DFT results

Formula & Symmetry & System & Functional & Result \\
\hline
Mn$_{2}$CoAl & F-43m & - & the study of a magnetic slab (r²SCAN) & increase in the most magnetic element's local moment at the surface 0.63 Bohr magnetons \\
TiAl(101)/tetragonal zirconia-type HfO$_{2}$(001) & - & - & r²SCAN+rVV10 with HSE06 band edges & n-type SBH 1.22 eV \\
AgCuS(010) [Cmcm]/Sr$_{3}$P$_{4}$(100) [Fdd2] interface & - & - & r²SCAN+rVV10 with HSE06 band edges & valence-band edge of AgCuS above that of Sr$_{3}$P$_{4}$ 0.28 eV; conduction-band edge of AgCuS above that of Sr$_{3}$P$_{4}$ -0.09 eV \\
Zr$_{2}$TiNiPd$_{3}$As$_{4}$ & Pm & - & r2SCAN & ρλ along the worst axis 161 ×10⁻¹⁶ Ω m² \\
Gd(C$_{2}$O$_{4}$)Cl·3H$_{2}$O & P2$_{1}$/c & - & r²SCAN+rVV10 & single-crystal elastic constant C11 74.8 GPa; single-crystal elastic constant C12 24.8 GPa; single-crystal elastic constant C13 38.8 GPa; single-crystal elastic constant C22 36.7 GPa; single-crystal elastic constant C23 25.3 GPa; single-crystal elastic constant C33 82.3 GPa \\
Ta$_{3}$Os$_{2}$ & I4/mmm & - & r2SCAN & formation energy -0.31 eV/atom \\
Y2RuGa8 & P4/mmm & - & r2SCAN & real part of the dielectric function at 633 nm -4.9; imaginary part of the relative permittivity at 633 nm 29 \\
Sc2PdB6 & Pbam & - & r2SCAN & CIELAB lightness L* 74; CIELAB a* (+ red, − green) -2; yellowness (b*) 3; chroma in the CIE L*a*b* colour space 4 \\
InBi & F-43m & pair: Bi In & a learned potential & lowest energy to swap two atoms with a machine-learned force field (MLFF-optimized cells, not reoptimized by DFT) 1.00 eV; MLIP energy of the most stable alternative ordering relative to the crystal (smallest cells, or any cell if clearly below the crystal, relaxed with the MLIP but not DFT) 72 meV atom⁻¹ \\
GaAl$_{7}$O$_{12}$ & R-3 & Co replacing Ga & r²SCAN, against HSE06's band edges & E$_{C}$ − E$_{D}$ 5.81 eV; acceptor ionisation energy (E$_{A}$ − E$_{V}$) 3.84 eV; ionization energy of the deepest defect level, measured from the nearer band edge 3.56 eV \\
MgCN$_{2}$ & R-3m & Ge replacing N, 1/32 substitution & LDA & total spin moment per cell 1 Bohr magnetons; largest single-site spin moment (m$_{max}$) 0.583 Bohr magnetons \\
LaInSn$_{6}$ & P4/mmm & - & r2SCAN & lanthanum 5d occupation number per atom 2.4; centroid of the occupied La 5d PDOS (E$_{F}$ = 0) -2.38 eV; lanthanum 4f occupation number per atom 0.2; centroid of the occupied La 4f PDOS (E$_{F}$ = 0) -1.32 eV; indium 5s occupation number per atom 1.4; centroid of the occupied In 5s PDOS (E$_{F}$ = 0) -4.39 eV \\
Ba$_{4}$AuSi$_{22}$ & Ama2 & - & r2SCAN & volume 20.8 A^3/atom \\
B2 MgO & - & under 4 GPa & LMBJ & average electron effective mass 0.38 m0 \\
Ba$_{3}$Sr$_{3}$Zn$_{4}$ & Amm2 & - & r2SCAN & mean Ba Bader volume 36.5 Å^3; mean Sr Bader volume 30.8 Å^3; mean Zn Bader volume 42.2 Å^3 \\
TaPtSe4 & P-3m1 & - & r²SCAN+D3(BJ) & calculated bandgap 0.00 eV \\